- Cs₂TlAsF₆ in No. 225: r2SCAN nearest neighbours (As–F) 2.05 Å, nearest neighbours (Tl–F) 2.65 Å, nearest neighbours (Cs–F) 3.34 Å
- Sr₆CaSn(BO₃)₆ in No. 148, at 600 kelvin: r2SCAN frequency below which heat is carried in 100 nm grains (50%) 53 cm-1, frequency below which heat is carried in 100 nm grains (90%) 216 cm-1